r²SCANh run on Al2ZnGeN4 in No. 31 (remark: without LO-TO splitting) finished: maximum zone-center phonon frequency (no LO-TO splitting) = 809 cm-1
r²SCAN run on ordered Mg0.5Cd0.5S0.25Te0.75 in No. 8, at p = 1.5 GPa (remark: without LO-TO splitting) finished: maximum zone-center phonon frequency (no LO-TO splitting) = 308 cm-1